compound & space group & system & method & FWHM of the defect emission band at room temperature [eV] & Huang–Rhys parameter S of the defect center \\
\hline
cubic SnS$_{2}$ & Fd$\bar{3}$m & point defect Al$_{\mathrm{Sn}}$ & the study of a defect (r2SCAN, along one configuration coordinate) & 0.47 & 23.1 \\
tetragonal Ag$_{2}$ZnGeTe$_{4}$ & I$\bar{4}$ & point defect Cr$_{\mathrm{Ge}}$ & the study of a defect (r2SCAN+rVV10, along one configuration coordinate) & 0.18 & 8.7 \\